Calculated properties

At the r2SCAN+U level, Ba2CaBi2CuF14 (C2/c) shows a magnetisation of 0.037 T.